Simulation summary

| compound | symmetry | case | functional | result |
|---|---|---|---|---|
| rubidium hexachloroplatinate (Rb2PtCl6) | Fm-3m, No. 225 | T = 300 K | r²SCAN+rVV10 | cubic forces at classical thermal displacements percent of harmonic 20; four phonon percent of heat carrying phonons scattering 33; tunnelling percent of conductivity 11 |
| orthorhombic YFeO3 | Pnma | at 300 K | r²SCAN+U | cubic forces at classical thermal displacements percent of harmonic 14; four phonon percent of heat carrying phonons scattering 8; tunnelling percent of conductivity 10 |
| As1 Ba1 O6 Sb1 | P312, No. 149 | T = 300 K | DFT (r2SCAN) | cubic forces at classical thermal displacements percent of harmonic 12; four phonon percent of heat carrying phonons scattering 5; tunnelling percent of conductivity 2 |
| Cu2 S5 Sr2 Zr1 | C2/m, No. 12 | T = 300 K | DFT (r2SCAN) | cubic forces at classical thermal displacements percent of harmonic 22; four phonon percent of heat carrying phonons scattering 14; tunnelling percent of conductivity 12 |
| Nb2 O8 Zn1 Zr1 | P2, No. 3 | T = 600 K | DFT (r2SCAN) | cubic forces at classical thermal displacements percent of harmonic 20; four phonon percent of heat carrying phonons scattering 15; tunnelling percent of conductivity 41 |
| Al1 S5 Sr2 Y1 | Cmc21, No. 36 | T = 600 K | DFT (r2SCAN) | cubic forces at classical thermal displacements percent of harmonic 27; four phonon percent of heat carrying phonons scattering 16; tunnelling percent of conductivity 19 |
| Cr1 O7 Sb1 Y2 | Imma, No. 74 | T = 300 K | r²SCAN+U | cubic forces at classical thermal displacements percent of harmonic 13; four phonon percent of heat carrying phonons scattering 16; tunnelling percent of conductivity 15 |
| Mn4 Ni1 O8 | C2/m, No. 12 | T = 600 K | r²SCAN+U | cubic forces at classical thermal displacements percent of harmonic 19; four phonon percent of heat carrying phonons scattering 11; tunnelling percent of conductivity 9 |
| Cu2 Se3 Si1 Te1 Zn1 | Cm, No. 8 | T = 300 K | DFT (r2SCAN) | cubic forces at classical thermal displacements percent of harmonic 21; four phonon percent of heat carrying phonons scattering 11; tunnelling percent of conductivity 2 |
| reidite-type hafnium silicate | - | T = 300 K | DFT (r2SCAN) | cubic forces at classical thermal displacements percent of harmonic 11; four phonon percent of heat carrying phonons scattering 2; tunnelling percent of conductivity 2 |
| Nb1 Rh1 Sn1 | F-43m, No. 216 | T = 300 K | DFT (r2SCAN) | cubic forces at classical thermal displacements percent of harmonic 13; four phonon percent of heat carrying phonons scattering 4; tunnelling percent of conductivity 0.00 |
| MgMoO4 | Cmcm | at 300 K | DFT (r2SCAN) | cubic forces at classical thermal displacements percent of harmonic 14; four phonon percent of heat carrying phonons scattering 6; tunnelling percent of conductivity 4 |
| NiGaS2 | I212121 | at 300 K | DFT (r2SCAN) | cubic forces at classical thermal displacements percent of harmonic 21; four phonon percent of heat carrying phonons scattering 13; tunnelling percent of conductivity 3 |
| Ca4PtO6 | R-3c | at 600 K | DFT (r2SCAN) | cubic forces at classical thermal displacements percent of harmonic 22; four phonon percent of heat carrying phonons scattering 16; tunnelling percent of conductivity 32 |
| orthorhombic Ga2Se3 | Imm2 | at 600 K | r²SCAN+rVV10 | cubic forces at classical thermal displacements percent of harmonic 25; four phonon percent of heat carrying phonons scattering 23; tunnelling percent of conductivity 3 |
| lutetium molybdate (Lu2Mo3O12) | C2/c, No. 15 | T = 600 K | DFT (r2SCAN) | cubic forces at classical thermal displacements percent of harmonic 19; four phonon percent of heat carrying phonons scattering 21; tunnelling percent of conductivity 58 |
| Cu1 Fe2 Rh3 S8 | R3m, No. 160 | T = 300 K | DFT (r2SCAN) | cubic forces at classical thermal displacements percent of harmonic 17; four phonon percent of heat carrying phonons scattering 5; tunnelling percent of conductivity 1 |
| Ca2 O6 Sr1 W1 | R3, No. 146 | T = 600 K | DFT (r2SCAN) | cubic forces at classical thermal displacements percent of harmonic 23; four phonon percent of heat carrying phonons scattering 9; tunnelling percent of conductivity 26 |
| Na2 O7 P2 Pd1 | C2/c, No. 15 | T = 600 K | DFT (r2SCAN) | cubic forces at classical thermal displacements percent of harmonic 19; four phonon percent of heat carrying phonons scattering 28; tunnelling percent of conductivity 43 |
| Ho2S3 | Pnma | at 600 K | DFT (r2SCAN) | cubic forces at classical thermal displacements percent of harmonic 21; four phonon percent of heat carrying phonons scattering 10; tunnelling percent of conductivity 15 |
| Ca1 Se2 Sr1 | R-3m, No. 166 | T = 300 K | r²SCAN+rVV10 | cubic forces at classical thermal displacements percent of harmonic 18; four phonon percent of heat carrying phonons scattering 13; tunnelling percent of conductivity 1 |
| B1 Ba3 O3 Sb1 | P63/mmc, No. 194 | T = 300 K | r²SCAN+rVV10 | cubic forces at classical thermal displacements percent of harmonic 16; four phonon percent of heat carrying phonons scattering 9; tunnelling percent of conductivity 6 |
| CaNiSi2O6 clinopyroxene | - | T = 300 K | r²SCAN+U | cubic forces at classical thermal displacements percent of harmonic 14; four phonon percent of heat carrying phonons scattering 7; tunnelling percent of conductivity 7 |
| Ce1 Os4 P12 | Im-3, No. 204 | T = 300 K | DFT (r2SCAN) | cubic forces at classical thermal displacements percent of harmonic 12; four phonon percent of heat carrying phonons scattering 3; tunnelling percent of conductivity 1 |
| lanthanum vanadate (LaVO4) | P21/c, No. 14 | T = 600 K | DFT (r2SCAN) | cubic forces at classical thermal displacements percent of harmonic 21; four phonon percent of heat carrying phonons scattering 17; tunnelling percent of conductivity 41 |
| zinc metagermanate (ZnGeO3) | C2/c, No. 15 | T = 600 K | DFT (r2SCAN) | cubic forces at classical thermal displacements percent of harmonic 21; four phonon percent of heat carrying phonons scattering 21; tunnelling percent of conductivity 29 |
| YBiNi2O6 | R3 | at 300 K | r²SCAN+U | cubic forces at classical thermal displacements percent of harmonic 16; four phonon percent of heat carrying phonons scattering 2; tunnelling percent of conductivity 3 |
| O3-type sodium chromium disulfide | - | T = 600 K | DFT (r2SCAN) | cubic forces at classical thermal displacements percent of harmonic 24; four phonon percent of heat carrying phonons scattering 22; tunnelling percent of conductivity 6 |
| Cd1 Cu2 S3 Se1 Si1 | Cm, No. 8 | T = 300 K | DFT (r2SCAN) | cubic forces at classical thermal displacements percent of harmonic 21; four phonon percent of heat carrying phonons scattering 16; tunnelling percent of conductivity 3 |
| N1 Sb1 Sr4 Te1 | Cmcm, No. 63 | T = 300 K | r²SCAN+rVV10 | cubic forces at classical thermal displacements percent of harmonic 17; four phonon percent of heat carrying phonons scattering 14; tunnelling percent of conductivity 7 |
| hafnium(IV) sulfate (Hf(SO4)2) | Pnma, No. 62 | T = 300 K | DFT (r2SCAN) | cubic forces at classical thermal displacements percent of harmonic 12 |
| Ba4 S2 Se1 Te1 | P2/m, No. 10 | T = 300 K | r²SCAN+rVV10 | cubic forces at classical thermal displacements percent of harmonic 19; four phonon percent of heat carrying phonons scattering 8; tunnelling percent of conductivity 4 |